DFT results

RuIrGeSi in P4mm; PBEsol; conventional cell volume (Z = 1) 53.51 Å³
SbVTe$_4$ in P$\bar{6}$m2; LDA; unit-cell volume (Z = 1) 157.6 Å³; volume per atom 26.27 Å³
Nb$_2$CSi in R$\bar{3}$m; PBEsol; cell volume V (hexagonal axes, 12 atoms) 167.0 Å³
Ti$_{20}$S$_{21}$ in Imm2; r²SCAN+rVV10; unit-cell volume 1226 Å³; number of atoms in the cell 82